Computed values

According to DFT (PBEsol), Rb3NbSeTe3 (space group R3m) (-2.4% biaxial strain in the (0001) plane) (remark: doubtful) has a total (electronic + ionic) dielectric constant of 9.3.